First-principles data

Q: What does r2SCAN+rVV10 give for CsCl-type LaTl(211) [Pm-3m, No. 221]?
A: The work function is 3.04 eV.

Task: estimate the r2SCAN+rVV10 result for K6O2IBr [P4/mmm, No. 123] (remark: without LO-TO splitting).
Answer: top optical phonon 302 cm-1

Q: What does r2SCAN give for BaAlGe [P-6m2]?
A: The highest phonon frequency is 343 cm-1, the mean phonon frequency is 146 cm-1, the Debye temperature of the mean phonon frequency is 279 K, the widest phonon gap is 108 cm-1, the zero point energy is 27.1 meV/atom and the isochoric specific heat at 298 K is 0.298 J/(g K).

Task: estimate the r2SCAN result for PrMgGa [P-62m, No. 189].
Answer: permittivity at 633 nm (ε1) -2.9 and permittivity at 633 nm (ε2) 28